Simulation summary

crystal & space group & functional & result \\
\hline
Bi$_{8}$Mn$_{7}$ & P$\bar{3}$m1 & r2SCAN+rVV10 & unit cell volume (15 atoms) 367.5 Å³ \\
TiPN$_{3}$ & C2/c & DFT-r2SCAN & unit cell volume (Z = 8) 418.8 Å³ \\